r²SCAN run on Tb₂CuB₈O₁₆ [P2₁/c] finished: site moments without 4f moments (Cu) = 0.71 μB
r²SCAN run on quadruple perovskite NdCu₃Ru₄O₁₂ finished: site moments without 4f moments (Cu) = -0.42 μB, site moments without 4f moments (Ru) = 0.83 μB, site moments without 4f moments (O) = 0.07 μB
r²SCAN run on TbNi₄Cd [F4̄3m] finished: site moments without 4f moments (Tb) = -0.04 μB, site moments without 4f moments (Ni) = 0.21 μB